CaTaNbCo3 (space group I4/mmm, no. 139) by PBEsol+DMFT -> electronic heat capacity coefficient γ 29.190 mJ/(mol K²)
Al3NiPt4 (space group I4/mmm) by PBEsol+DMFT -> electronic heat capacity coefficient γ 13.728 mJ/(mol K²)
Ti2TaNbC4 (space group P4mm) by PBEsol+DMFT -> electronic heat capacity coefficient γ 5.368 mJ/(mol K²)
TiMoC (space group R3m, no. 160), (11-20) face, 4.5 Å thin film by PBEsol+DMFT -> electronic heat capacity coefficient γ 10.548 mJ/(mol K²)
VCuN (space group P4/nmm), at 12 GPa by PBEsol+DMFT -> electronic heat capacity coefficient γ 4.743 mJ/(mol K²)
HfNi2Si2 (space group I4/mmm, no. 139) by PBEsol+DMFT -> electronic heat capacity coefficient γ 5.780 mJ/(mol K²)
Ni5AlSe2 (space group I4/mmm), sheet, 1 layer by PBEsol+DMFT -> electronic heat capacity coefficient γ 11.696 mJ/(mol K²)
DyNiSb2 (space group P4/nmm, no. 129) by PBEsol+DMFT -> electronic heat capacity coefficient γ 6.736 mJ/(mol K²)